fluorite CaF2, La_Ca-H_i / DFT-HSE06 (remark: the host may rearrange around La_Ca–H_i(-2); shallow levels aren't counted) / lower limit of the stable charge-state range: -2 e
zinc-blende SiGe (space group F-43m), P on Si's site next to a vacancy of Si, an ordered alloy / DFT-HSE06 (remark: P_Si–v_Si(-3) can rearrange into a lower defect; P_Si–v_Si can rearrange into a lower defect; shallow levels aren't counted) / lower limit of the stable charge-state range: -3 e
InGaZnO4 (space group P2/m), Al on Ga's site next to N on O's site, an ordered alloy / DFT-HSE06 (remark: shallow levels aren't counted) / lower limit of the stable charge-state range: -1 e
GaP, S_P-Te_P / DFT-HSE06 (remark: the host may rearrange around S_P–Te_P(0); shallow levels aren't counted) / lower limit of the stable charge-state range: 0 e
GaSb, Si_Sb-V_Sb / DFT-HSE06 (remark: Si_Sb–v_Sb(-2) can rearrange into a lower defect; the host may rearrange around Si_Sb–v_Sb(-2); Si_Sb–v_Sb can rearrange into a lower defect; shallow levels aren't counted) / lower limit of the stable charge-state range: -2 e
α-quartz O2Si (space group P3221, No. 154), Ga_Si-N_O / DFT-HSE06 (remark: shallow levels aren't counted) / lower limit of the stable charge-state range: -2 e
wurtzite ZnO (space group P63mc), Na on Zn's site next to S on O's site / DFT-HSE06 (remark: shallow levels aren't counted) / lower limit of the stable charge-state range: -1 e
4H-CSi, C_Si-O_i / DFT-HSE06 (remark: C_Si–O_i can rearrange into a lower defect; shallow levels aren't counted) / lower limit of the stable charge-state range: 0 e
hexagonal La2O3, N_O-Sr_La / DFT-HSE06 (remark: shallow levels aren't counted) / lower limit of the stable charge-state range: -2 e
Si, Ga_Si-Sn_Si / DFT-HSE06 (remark: shallow levels aren't counted) / lower limit of the stable charge-state range: -1 e